First-principles data

YScSe (P4/nmm), on the lattice of YScTe by SG4 → C33 75.86 GPa, C44 34.66 GPa, VRH Poisson's ratio 0.208, longitudinal sound velocity vl (polycrystalline) 3.949 km s⁻¹, aggregate shear-wave velocity VS 2.398 km s⁻¹, ΘD (elastic) 272.9 K
La2FeRh3As4 (P-4m2) by r2SCAN → g(EF) 0.42 per eV per atom
CsCuSnS3 (P4/mcc) by HSE06 → ΔHf -0.73 eV per atom
CaSc2TiO6 (R3), nitrogen-for-oxygen substitution, crystallographic site 9b, atomic coordinates (0.02, 0.33, 0.12) by r2SCAN with HSE06 band edges → 0–0 transition energy for electron capture starting from charge state 0 3.25 eV, structural relaxation energy after a defect of charge 0 captures an electron 1.19 eV, average phonon energy ⟨ħω⟩ for electron trapping at a defect of charge 0 60 meV, lower limit of the Huang-Rhys parameter for electron capture at q = 0 19.9, luminescence peak if a centre of charge 0 captures an electron radiatively 2.06 eV
PtAsS4 (C2/m) by r2SCAN+rVV10 → √⟨u_a²⟩ of S at 298 K 0.103 Å, rms vibrational amplitude of S in the b direction at 298 K 0.092 Å, rms displacement of S along c at 298 K 0.093 Å
NbVO4 (I41md) by r2SCAN+U → energy above hull (E_hull) 5 meV per atom, ρ_calc 5.19 g/cc
CsRbK2OCl2 (I4mm) by HSE06 → computed Eg^dir 2.32 eV, bandgap calculated with spin–orbit coupling (SOC) 2.31 eV
Ta3Co (P4/mmm), treated as non-magnetic by r2SCAN → mean atomic volume 16.0 Å3/atom
RbZnBe3F9 (P-6c2) by r2SCAN → frequency of the highest polar LO mode 984 1/cm
SrSmInS4 (Pnma) by r2SCAN+rVV10 → ρ_calc 4.89 g/cc
GaAlN2 (R3m), +1.2% (0001) biaxial strain by optB88-vdW → strain energy 4.337 meV per atom, average in-plane normal stress (+ tensile, − compressive) 5.204 GPa
Au2S (Pn-3m), free carriers (electrons) by r2SCAN with spin–orbit coupling → Seebeck coefficient α for a doping density of 1e+18/cm³ at 300 K -412 uV/K, Seebeck coefficient α for a doping density of 1e+19/cm³ at 300 K -230 uV/K, Seebeck coefficient α for a doping density of 1e+20/cm³ at 300 K -123 uV/K, Seebeck coefficient α for a doping density of 1e+21/cm³ at 300 K -43 uV/K
MgMn4O8 (P-1) by HSE06 → computed bandgap 2.52 eV
Cu(111)/HfSiO4(100) stack by r2SCAN+rVV10 with HSE06 band edges → barrier height ΦBn 2.69 eV
ThAs2 (Pnma) by r2SCAN with spin–orbit coupling (remark: The undoped crystal's own electrons and holes change the coefficient by 10 μV/K or more up to 10²⁰ per cm³ at 300 K, up to 10²⁰ at 600 K and up to 10²⁰ at 900 K, and the second set's often at heavier doping and lower temperature too. Those values hang on the overlap, and on giving electrons and holes the same relaxation time. r2SCAN can close a real gap. HSE06 gives these bands no gap) → undoped Seebeck coefficient α at 300 K (scattering rate ∝ DOS) 11 uV/K, undoped Seebeck coefficient α at 600 K (scattering rate ∝ DOS) 9 uV/K, undoped Seebeck coefficient α at 900 K (scattering rate ∝ DOS) 13 uV/K
C19H14F3N3 (P-1) by r2SCAN+rVV10 → shortest C–H distance 1.08 Å, shortest C–N distance 1.32 Å, shortest C–F distance 1.33 Å, NN C–C separation 1.36 Å
TlSe-type InGaTe2 (I4/mcm), holes by r2SCAN with spin–orbit coupling (remark: The undoped crystal's own electrons and holes change the coefficient by 10 μV/K or more up to 10²⁰ per cm³ at 300 K, up to 10²⁰ at 600 K and up to 10²⁰ at 900 K, and the second set's often at heavier doping and lower temperature too. Those values, of which some even have their sign reversed, hang on the overlap, and on giving electrons and holes the same relaxation time. r2SCAN can close a real gap. HSE06 gives these bands a gap of 0.05 eV) → Seebeck coefficient α for a doping density of 1e+18/cm³ at 900 K -36 uV/K, Seebeck coefficient α for a doping density of 1e+19/cm³ at 900 K -30 uV/K, Seebeck coefficient α for a doping density of 1e+20/cm³ at 900 K 26 uV/K, Seebeck coefficient α for a doping density of 1e+21/cm³ at 900 K 44 uV/K
Dy2O3(110)/polar orthorhombic ZrO2(110) stack by r2SCAN+rVV10 → separation work 3.25 J/m², shortest interatomic distance across the interface 2.09 Å, interfacial dipole shift -1.10 eV
Pt3O4 (Pm-3n) by r2SCAN → average phonon frequency ⟨ω⟩ 363 1/cm, first-moment Debye temperature 697 K, width of the widest forbidden frequency range between phonon bands 340 1/cm, zero-point vibrational energy 67.5 meV per atom, specific heat at constant volume at 298 K 0.201 J/(g K)
YAgTe2 (P-42_1m), p-type conduction by r2SCAN with spin–orbit coupling (remark: The undoped crystal's own electrons and holes change the coefficient by 10 μV/K or more up to 10¹⁸ per cm³ at 900 K, and the second set's often at heavier doping and lower temperature too. Those values hang on the gap, and on giving electrons and holes the same relaxation time. r2SCAN usually makes a gap too narrow. HSE06 gives these bands a gap of 1.38 eV) → Seebeck coefficient α for a doping density of 1e+18/cm³ at 600 K 554 uV/K, Seebeck coefficient α for a doping density of 1e+19/cm³ at 600 K 359 uV/K, Seebeck coefficient α for a doping density of 1e+20/cm³ at 600 K 183 uV/K, Seebeck coefficient α for a doping density of 1e+21/cm³ at 600 K 76 uV/K
Sr3SnS4 (Pmm2) by r2SCAN and r2SCAN+rVV10 (remark: signs depend on the cell's orientation) → linear electro-optic coefficient r51 73.6 pm/V, linear electro-optic coefficient r13 19.4 pm/V, linear electro-optic coefficient r33 14.7 pm/V, linear electro-optic coefficient r42 0.88 pm/V, linear electro-optic coefficient r23 0.38 pm/V
Pb2EuS3 (P-3m1) by r2SCAN+rVV10 → average QTAIM charge of Pb 1.05 e, average QTAIM charge of Eu 1.50 e, average QTAIM charge of S -1.20 e
PtN2 (Pa-3), vacant platinum site by r2SCAN with HSE06 band edges (remark: further charges may be stable) → 0–0 transition energy for electron capture starting from charge state 0 1.39 eV, structural relaxation energy after a defect of charge 0 captures an electron 0.22 eV, average phonon energy ⟨ħω⟩ for electron trapping at a defect of charge 0 86 meV, lower limit of the Huang-Rhys parameter for electron capture at q = 0 2.5, classical activation energy for non-radiative electron capture by a centre of charge 0 1.57 eV, luminescence peak if a centre of charge 0 captures an electron radiatively 1.17 eV
SrNiGe2 (Cmcm) by r2SCAN → computed bandgap 0.00 eV
Ni5O8 (R-3m) by r2SCAN+U → average QTAIM charge of Ni 1.46 e, average QTAIM charge of O -0.91 e
Ca3Zn9In2 (Immm) by r2SCAN → Ca 3d partial density of states at the Fermi level per eV per Ca atom 0.57, Zn 3d partial density of states at the Fermi level per eV per Zn atom 0.007, In 5s partial density of states at the Fermi level per eV per In atom 0.053, In 5p partial density of states at the Fermi level per eV per In atom 0.39
Y2Sc4In3C3 (C2/c) by r2SCAN → shortest Sc–C distance 2.29 Å, shortest Y–C distance 2.50 Å, NN In–In separation 3.05 Å
Al2Se3 (P3m1), 600 K by r2SCAN+rVV10 → median speed of heat-carrying phonons along the highest-κ direction 2.1 km s⁻¹, median τph (heat carriers, highest-κ direction) 5.2 ps
Ca4Pd5P5 (Cmcm) by PBEsol → median phonon energy weighted by contribution to the resistivity at 77 K 14 meV
SrNb2O6 (P21/c), La on Sr's site, in the growth that favours it most by r2SCAN with HSE06 band edges (remark: further charges may be stable) → E_form (EF at midgap) -1.99 eV
tetradymite Bi2Te2S, ε = -3% along [11-20], all other strain components zero by LDA → strain energy 8.188 meV per atom, σ (uniaxial, tension positive) -2.997 GPa
YNi4Cu (Cmmm) by r2SCAN → volume magnetization μ0M 0.12 T, spin polarisation P(EF) -41 %